Computed values

Calculations on Na5SrNbP4 (space group Cmc21) (temperature: 900, bands: hse06, carriers: holes, doping: 19) with phonons at Γ and the response to a field (r2SCAN) yield a relative permittivity ε<sub>r</sub> (static, AMSET input) of 10.5 and a ħω_po of 30 meV. Calculations on PoSe<sub>2</sub> (space group P-3m1, no. 164) (temperature: 600, bands: hse06, carriers: electrons, doping: 19) with phonons at Γ and the response to a field (r2SCAN+rVV10) yield a relative permittivity ε<sub>r</sub> (static, AMSET input) of 74.9 and a ħω_po of 21 meV. With phonons at Γ and the response to a field (r2SCAN), we obtain for Lu2MoO6 (space group C2/c) a relative permittivity ε<sub>r</sub> (static, AMSET input) of 18.0 and a ħω_po of 55 meV. Calculations on LaP (space group P63/mmc) with phonons at Γ and the response to a field (r2SCAN) yield a relative permittivity ε<sub>r</sub> (static, AMSET input) of 50.5 and a ħω_po of 34 meV.